First-principles data

| Formula | Symmetry | System | Functional | Cleaving energy [J/m²] |
|---|---|---|---|---|
| HfTeHI | R3m | freestanding sheet, 3 layers | rVV10 | 0.53 |
| ZrMo2Se4Te2 | Cm | freestanding sheet, 2 layers | r2SCAN+D3(BJ) | 0.44 |
| ZrSnS3Se | Cm | freestanding sheet, 1 layer | rVV10 | 0.35 |
| Ni5SiSe2 | I4/mmm | freestanding sheet, 2 layers | rVV10 | 0.61 |
| SiSb2Te4 | R-3m | freestanding sheet, 2 layers | r2SCAN+rVV10 | 0.32 |
| ThNAt | P4/nmm | freestanding sheet, 2 layers | PET-MAD-S 1.6+D3(BJ) (machine-learned potential) | 0.36 |
| TeSe2 | R-3m | freestanding sheet, 5 layers | rVV10 | 0.43 |
| Sn2S3Se | Cm | sheet, 2 layers | r2SCAN+D3(BJ) | 0.30 |
| NiTeS | P3m1 | freestanding sheet, 2 layers | DFT (LDA) | 0.77 |
| RhPoAt | C2/m | sheet, 1 layer | r2SCAN+D3(BJ) | 0.37 |
| SnPO3F | P21/c | sheet, 1 layer | r2SCAN+rVV10 | 0.34 |
| ZrSn2Se6 | R-3 | sheet, 1 layer | HSE06+D3 | 0.21 |
| ZrS2I2 | C2/m | freestanding sheet, 4 layers | r2SCAN+D3(BJ)-ATM | 0.17 |
| TaWO4 | Cm | freestanding sheet, 2 layers | rVV10 | 0.48 |
| AlSe | P6_3mc | freestanding sheet, 2 layers | BLYP+D3(BJ) | 0.56 |
| WMoSSe3 | Pmc21 | sheet, 2 layers | HSE06+D3 | 0.38 |